CoRh2Pt5 (Fmmm) by r2SCAN meta-GGA -> energy above hull 23 meV/atom, cohesive energy 5.56 eV/atom, states at Fermi level 1.03 per eV per atom, unenhanced Sommerfeld coefficient 19.36 mJ/(mol K²), density 17.63 g/cm³, formation energy with spin-orbit coupling -0.055 eV/atom
Ti5Rh (Cmmm) by r2SCAN meta-GGA -> energy above hull 62 meV/atom, cohesive energy 5.08 eV/atom, states at Fermi level 0.86 per eV per atom, unenhanced Sommerfeld coefficient 12.18 mJ/(mol K²), density 5.83 g/cm³
LiMg3Zn (Cmcm) by r2SCAN meta-GGA -> energy above hull 13 meV/atom, cohesive energy 1.74 eV/atom, states at Fermi level 0.23 per eV per atom, unenhanced Sommerfeld coefficient 2.70 mJ/(mol K²), density 2.57 g/cm³
Hf5Fe4Ir (P4/mmm) by r2SCAN meta-GGA -> energy above hull 77 meV/atom, cohesive energy 6.08 eV/atom, states at Fermi level 0.34 per eV per atom, unenhanced Sommerfeld coefficient 8.1 mJ/(mol K²), density 13.67 g/cm³, formation energy with spin-orbit coupling -0.331 eV/atom
CaAg8Zn2 (C2/m) by r2SCAN meta-GGA -> energy above hull 59 meV/atom, cohesive energy 2.61 eV/atom, states at Fermi level 0.25 per eV per atom, unenhanced Sommerfeld coefficient 6.6 mJ/(mol K²), density 8.83 g/cm³
Y2Ni4ZnSi3 (P-4m2) by r2SCAN meta-GGA -> energy above hull 0.0 meV/atom, cohesive energy 4.99 eV/atom, states at Fermi level 0.55 per eV per atom, unenhanced Sommerfeld coefficient 12.9 mJ/(mol K²), density 6.25 g/cm³
Y2MgAu4Al3 (P-4m2) by r2SCAN meta-GGA -> energy above hull 44 meV/atom, cohesive energy 4.18 eV/atom, states at Fermi level 0.49 per eV per atom, unenhanced Sommerfeld coefficient 11.5 mJ/(mol K²), density 8.90 g/cm³, formation energy with spin-orbit coupling -0.769 eV/atom
Fe2Pd6Ga (C2/m) by r2SCAN meta-GGA -> energy above hull 46 meV/atom, cohesive energy 4.36 eV/atom, states at Fermi level 0.47 per eV per atom, unenhanced Sommerfeld coefficient 9.90 mJ/(mol K²), density 10.54 g/cm³